Computed values

| Crystal | Theory | Remark | Result |
|---|---|---|---|
| P21/m ZrTe3(001) on I4/mmm Pt2Si(100) | r²SCAN+rVV10 | - | work of separation 1.40 J/m2; minimum distance across the interface d_min 2.67 angstrom; Φ(ZrTe3) − Φ(Pt2Si) -0.456 eV |
| orthorhombic Bi2TeO6(010)/monoclinic ZrS3(001) junction | r²SCAN+rVV10 | - | work of separation 0.30 J/m2; minimum distance across the interface d_min 2.96 angstrom; interface dipole 0.59 eV |
| monoclinic TaS3(10-1)/hexagonal ZnO(10-10) junction | r²SCAN+rVV10 | this method failed a lab check: work of separation | work of separation 0.574 J/m2 |
| rhombohedral CuRhO2(10-14)/trigonal TiS2(0001) junction | r²SCAN+rVV10 | - | work of separation 0.40 J/m2; minimum distance across the interface d_min 2.23 angstrom; interface dipole -0.20 eV |